Ti3Ni4P4 (Immm) was studied in r2SCAN, where its average interband dielectric loss factor ε″ over the 800–2500 nm band equals 32.

Within r2SCAN, tetragonal Sc₃FeRh₄ (P4/mmm, No. 123) is found to have a logarithmic derivative of the magnetic moment with respect to volume of 0.49 and an inverse volume compressibility of 158 GPa.